DFT results

[DFT (PBEsol)] Lu2BiO2 (space group I4/mmm): electronic density of states near the Fermi level (within about 0.2 eV) = 0.111 states/eV per atom, modulus of rigidity (Hill average) = 37.97 GPa, Hill-averaged Young's modulus = 98.22 GPa, second-order elastic constant C11 = 151.6 GPa, second-order elastic constant C12 = 79.42 GPa, second-order elastic constant C13 = 35.72 GPa
[DFT (PBEsol)] rhombohedral TaNbC₂ (space group R3m): electronic density of states near the Fermi level (within about 0.2 eV) = 0.104 states/eV per atom, modulus of rigidity (Hill average) = 215.8 GPa, Hill-averaged Young's modulus = 529.0 GPa, second-order elastic constant C11 = 583.6 GPa, second-order elastic constant C12 = 162.4 GPa, second-order elastic constant C13 = 183.2 GPa
[r2SCAN meta-GGA] orthorhombic TiCo (space group Cmcm): electronic density of states near the Fermi level (within about 0.2 eV) = 0.457 states/eV per atom
[WC] monoclinic Sr₃RuO₆ (space group C2/m), uniaxial [100] strain of -1.5%: electronic density of states near the Fermi level (within about 0.2 eV) = 0.482 states/eV per atom, near-E_F spin polarization = 93.33 %, highest spin moment of any atom = 1.216 Bohr magnetons
[HSE06 hybrid DFT] orthorhombic LaZn₅Ga₂ (space group Immm): electronic density of states near the Fermi level (within about 0.2 eV) = 0.243 states/eV per atom
[HSE06 hybrid DFT] orthorhombic NbTaWMo (space group Cmm2): electronic density of states near the Fermi level (within about 0.2 eV) = 0.595 states/eV per atom, Fermi-surface average of v_F = 6.712 10⁵ m/s
[PBEsol+SOC] rhombohedral Fe₃NiS₆ (space group R-3): electronic density of states near the Fermi level (within about 0.2 eV) = 0.963 states/eV per atom, highest spin moment of any atom = 1.031 Bohr magnetons, maximum absolute site-resolved orbital moment m_orb = 0.101 Bohr magnetons
[DFT (PBEsol)] tetragonal GdCoSi (space group P4/nmm): electronic density of states near the Fermi level (within about 0.2 eV) = 0.758 states/eV per atom, near-E_F spin polarization = 35.40 %, highest spin moment of any atom = 7.012 Bohr magnetons
[DFT (PBEsol)] trigonal Co₂In₃ (space group P-3m1): electronic density of states near the Fermi level (within about 0.2 eV) = 0.935 states/eV per atom, near-E_F spin polarization = -23.55 %, highest spin moment of any atom = 0.351 Bohr magnetons
[rMS-RPBEl] tetragonal SrIrBN(100) surface (space group P4/nmm), d_slab = 9.4 Å: electronic density of states near the Fermi level (within about 0.2 eV) = 0.602 states/eV per atom
[GFN1-xTB (tight binding)] PtNb2Se6 (space group C2/m), +1.6% biaxial strain in the (010) plane, other dimensions held: electronic density of states near the Fermi level (within about 0.2 eV) = 0.415 states/eV per atom
[SCAN] InAlPSb (space group R3m), -2.4% biaxial strain in the (0001) plane: electronic density of states near the Fermi level (within about 0.2 eV) = 0.094 states/eV per atom
[r2SCAN meta-GGA] CaPtGa₂, film with its surfaces parallel to the (010) planes, ~10 Å thick: electronic density of states near the Fermi level (within about 0.2 eV) = 0.429 states/eV per atom
[DFT (PBEsol)] monoclinic TaTi₃CN (space group Cm): electronic density of states near the Fermi level (within about 0.2 eV) = 0.705 states/eV per atom, Drude ħω_p (rms average over x, y and z) = 3.787 eV, direction-averaged ρλ = 11.75 10⁻¹⁶ Ω m²
[DFT (PBEsol)] hexagonal AgSn (space group P6₃/mmc): electronic density of states near the Fermi level (within about 0.2 eV) = 0.358 states/eV per atom, Fermi-surface average of v_F = 11.56 10⁵ m/s, energy relative to the CsCl-type phase = -80.04 meV per atom
[DFT (PBEsol)] trigonal Ca₂Ni₃ (space group P-3m1), constrained to the Sr₂Ni₃ lattice: electronic density of states near the Fermi level (within about 0.2 eV) = 0.945 states/eV per atom
[BLYP+SOC] MgZrIrNi (space group F-43m): electronic density of states near the Fermi level (within about 0.2 eV) = 0.620 states/eV per atom
[HSEsol] tetragonal NbPd₂ (space group I4/mmm): electronic density of states near the Fermi level (within about 0.2 eV) = 0.400 states/eV per atom, Fermi-surface average of v_F = 5.217 10⁵ m/s
[DFT (PBEsol)] NbPtGe (space group P-6m2), (11-20) surface, 10.8 Å film: electronic density of states near the Fermi level (within about 0.2 eV) = 0.670 states/eV per atom
[HSE06 hybrid DFT] ScRuPtSn (space group I-4m2): electronic density of states near the Fermi level (within about 0.2 eV) = 0.205 states/eV per atom, Fermi-surface average of v_F = 9.400 10⁵ m/s
[SCAN] tetragonal LaRu₂GeP (space group I4mm): electronic density of states near the Fermi level (within about 0.2 eV) = 0.410 states/eV per atom
[rVV10] orthorhombic HgSnSe (space group Cmme), +2% (001) biaxial strain, out-of-plane dimension fixed: electronic density of states near the Fermi level (within about 0.2 eV) = 0.126 states/eV per atom, mean in-plane stress (negative in compression) = 1.688 GPa
[DFT (PBEsol)] tetragonal Nb₃Au (space group P4/nmm), constrained to the Nb₃Cu lattice: electronic density of states near the Fermi level (within about 0.2 eV) = 0.802 states/eV per atom
[DFT (PBEsol)] triclinic FeCo₄Ni₇(001) surface (space group P-1), d_slab = 12.0 Å: electronic density of states near the Fermi level (within about 0.2 eV) = 1.113 states/eV per atom, near-E_F spin polarization = -70.74 %, highest spin moment of any atom = 2.709 Bohr magnetons
[r2SCAN meta-GGA] hexagonal UCuGa(11-20) surface (space group P6₃/mmc), d_slab = 4.6 Å: electronic density of states near the Fermi level (within about 0.2 eV) = 0.968 states/eV per atom, near-E_F spin polarization = 47.84 %, highest spin moment of any atom = 2.547 Bohr magnetons
[HSE06 hybrid DFT] rhombohedral V₂GaC (space group R3m): electronic density of states near the Fermi level (within about 0.2 eV) = 0.415 states/eV per atom, Fermi-surface average of v_F = 4.227 10⁵ m/s
[DFT (PBEsol)] tetragonal Sc₂PtCu₂ (space group I4/mmm), uniaxial [110] strain of -0.8%: electronic density of states near the Fermi level (within about 0.2 eV) = 0.382 states/eV per atom, energy relative to the unstrained structure = 0.586 meV per atom, uniaxial stress (tension positive) = -1.504 GPa
[WC] tetragonal Rh₄Cu (space group I4/m): electronic density of states near the Fermi level (within about 0.2 eV) = 1.181 states/eV per atom
[HSE06 hybrid DFT] trigonal Zr₂MoSe₃Te₃ (space group P3m1): electronic density of states near the Fermi level (within about 0.2 eV) = 0.178 states/eV per atom
[HSE06 hybrid DFT] tetragonal Al₅GaSn (space group P4/mmm), constrained to the Mg₅GaSn lattice: electronic density of states near the Fermi level (within about 0.2 eV) = 0.347 states/eV per atom
[SCAN] tetragonal HfIr (space group P4/mmm): electronic density of states near the Fermi level (within about 0.2 eV) = 0.630 states/eV per atom, Fermi-surface average of v_F = 5.782 10⁵ m/s
[WC] Y3Ni2MnAl3 (space group P-62m): electronic density of states near the Fermi level (within about 0.2 eV) = 0.761 states/eV per atom, near-E_F spin polarization = 9.99 %, highest spin moment of any atom = 2.381 Bohr magnetons